Mo3Fe3SnGe (Pm)
functional: PBEsol
remark: another spin order may be lower
total spin moment: 6.48 μB/formula unit

GdDyV2O8 (I-4m2)
functional: PBEsol+SOC
remark: another spin order may be lower
total magnetic moment: 11.86 μB/formula unit